Calculated properties

[DFT (r2SCAN)] monoclinic C2Ca-III: lowest zone-center optical phonon frequency (negative if imaginary) = 95.08 cm⁻¹
[DFT (PBEsol)] AuCuZr [#187]: lowest zone-center optical phonon frequency (negative if imaginary) = 92.58 cm⁻¹, ρph(300 K) in the ab plane = 26.89 μΩ·cm, c-axis resistivity due to electron-phonon scattering at 300 K = 17.08 μΩ·cm, electron-phonon coupling strength λ = 0.485, electron mean free path (EMFP) at 300 K = 5.261 nm
[DFT (PBEsol)] CSi [#44], pressurized to 2 GPa: lowest zone-center optical phonon frequency (negative if imaginary) = 302.1 cm⁻¹
[DFT (PBEsol)] ordered Sc0.25In0.25Al0.5N [#115], pressurized to 5 GPa: lowest zone-center optical phonon frequency (negative if imaginary) = 114.4 cm⁻¹
[PET-MAD-S 1.6 (machine-learned potential)] In4N3Sb [R3m]: lowest zone-center optical phonon frequency (negative if imaginary) = 22.57 cm⁻¹
[DFT (r2SCAN)] PbSnSSe [P2/m], -0.5% uniaxial strain along [100]: lowest zone-center optical phonon frequency (negative if imaginary) = -83.58 cm⁻¹
[DFT (PBEsol)] Al2WZn [#119], +2% biaxial strain in (001), no Poisson relaxation: lowest zone-center optical phonon frequency (negative if imaginary) = 132.0 cm⁻¹
[DFT (PBEsol)] YCuGe [P63mc], on the lattice of YAuGe: lowest zone-center optical phonon frequency (negative if imaginary) = 82.35 cm⁻¹